{"compound": "Al2Ti", "space_group": "Pmmn, No. 59", "method": "PET-OMat-S (machine-learned potential)", "ΔEf [eV atom⁻¹]": -0.21}
{"compound": "Ni6Y12Sr", "space_group": "Im-3, No. 204", "method": "DFT (r2SCAN)", "ΔEf [eV atom⁻¹]": -0.17}
{"compound": "Cr23C6-type Fe23B6", "space_group": "Fm-3m", "method": "DFT (r2SCAN)", "ΔEf [eV atom⁻¹]": -0.12}
{"compound": "ordered Cs0.5K2.5Sb", "space_group": "P3m1, No. 156", "method": "PET-OMAD-S (machine-learned potential)", "ΔEf [eV atom⁻¹]": -0.40}
{"compound": "Ge2SnS2Te", "space_group": "P3m1, No. 156", "method": "hybrid DFT (HSE06)", "remark": "doubtful: it includes the strain energy of another functional's geometry", "ΔEf [eV atom⁻¹]": -0.14}
{"compound": "Ca2Pt3CuSi4", "space_group": "P-4m2", "method": "DFT (r2SCAN)", "ΔEf [eV atom⁻¹]": -0.88}
{"compound": "Ti2MgHfP2", "space_group": "I4mm, No. 107", "method": "DFT (r2SCAN)", "ΔEf [eV atom⁻¹]": -0.88}
{"compound": "Al4Ag8Sc", "space_group": "I4/mmm, No. 139", "method": "DFT (r2SCAN)", "ΔEf [eV atom⁻¹]": -0.15}
{"compound": "YNd2Tl3Te6", "space_group": "C2/m, No. 12", "method": "r2SCAN+rVV10", "ΔEf [eV atom⁻¹]": -1.25}
{"compound": "ZrSc2BaO6", "space_group": "C2/m, No. 12", "method": "DFT (r2SCAN)", "ΔEf [eV atom⁻¹]": -3.60}
{"compound": "C13H19BO3", "space_group": "P-1, No. 2", "method": "r2SCAN+rVV10", "ΔEf [eV atom⁻¹]": -0.31}
{"compound": "GaTaHfC", "space_group": "P-3m1, No. 164", "method": "LAK", "remark": "doubtful: it includes the strain energy of another functional's geometry", "ΔEf [eV atom⁻¹]": -0.68}